DFT results

We ran r²SCAN on YHfIrO6 (space group P-31c) and found that its elastic constant C11 is 278 GPa, its elastic constant C12 is 136 GPa, its elastic constant C13 is 125 GPa, its elastic constant C33 is 173 GPa, its elastic constant C44 is 82.4 GPa and its elastic constant C15 is 10.8 GPa.